Computed values

r2SCAN run on tetragonal CaZn₂Ge₂ (I4/mmm) finished: conventional cell volume = 191.8 Å³, number of formula units Z = 2
LDA run on MoSiC2 (P3m1) finished: cell volume (8 atoms) = 89.65 Å³